{"formula": "Rb₂HI", "sg": "P4/mmm", "xc": "DFT-r2SCAN", "cell volume V [Å³]": 176.1, "number of atoms in the cell": 4}
{"formula": "Ba2PbAl", "sg": "R3m", "xc": "PET-OMat-S (machine-learned potential)", "cell volume V (hexagonal axes, 12 atoms) [Å³]": 540.0}
{"formula": "Sn₂Au₂ThCa", "sg": "P4̄m2", "xc": "DFT-r2SCAN", "cell volume V (6 atoms) [Å³]": 159.9}
{"formula": "B1 CsBr", "xc": "DFT-PBEsol", "cell volume V (Z = 4) [Å³]": 371.2}
{"formula": "hexagonal CuSe", "xc": "rVV10", "cell volume V (Z = 6) [Å³]": 252.5, "volume per atom [Å³]": 21.04}
{"formula": "W₄TaC₅", "sg": "R3m", "xc": "DFT-r2SCAN", "cell volume V (hexagonal axes) [Å³]": 317.4, "number of atoms in the cell": 30}
{"formula": "Ti3TaGa2C2", "sg": "P3m1", "xc": "PET-MAD-S 1.6 (machine-learned potential)", "cell volume V (Z = 1) [Å³]": 109.6}
{"formula": "NbW₂TiO₈", "sg": "Cmmm", "xc": "SevenNet-0 (machine-learned potential)", "remark": "doubtful: it relaxed to a cell whose proportions differ from the given one's by over 8%", "cell volume V [Å³]": 289.8, "number of atoms in the cell": 24, "volume per atom [Å³]": 12.08}
{"formula": "AlNaSi", "sg": "P4/nmm", "xc": "DFT-r2SCAN", "cell volume V (Z = 2) [Å³]": 124.0}
{"formula": "Mg₂GeO₄", "sg": "Imma", "xc": "DFT-r2SCAN", "cell volume V [Å³]": 573.4, "number of formula units Z": 8}
{"formula": "RhMo₃", "sg": "Pm3̄n", "xc": "DFT-HSE06", "cell volume V [Å³]": 119.7, "number of formula units Z": 2}
{"formula": "K2NiF4", "sg": "I4/mmm", "xc": "DFT (LDA)", "remark": "not the ground state", "cell volume V (Z = 2) [Å³]": 193.2}
{"formula": "PbSi₃", "sg": "P3m1", "xc": "DFT-r2SCAN", "cell volume V (Z = 3) [Å³]": 292.5}
{"formula": "NpMgKCl₆", "sg": "P3̄1c", "xc": "r²SCAN+rVV10", "cell volume V [Å³]": 527.6, "number of atoms in the cell": 18}
{"formula": "ReWS₂Se₂", "sg": "P3m1", "xc": "PBE+D3(BJ)", "cell volume V (6 atoms) [Å³]": 109.7, "volume per atom [Å³]": 18.28}
{"formula": "Co₃Ta", "sg": "I4/mmm", "xc": "DFT-r2SCAN", "cell volume V (16 atoms) [Å³]": 193.9}